First-principles data

CdZnHg$_4$Se$_4$Te$_2$ (Cm, monoclinic), at 4 gigapascals; HSE06; calculated smallest direct gap: 0.609 eV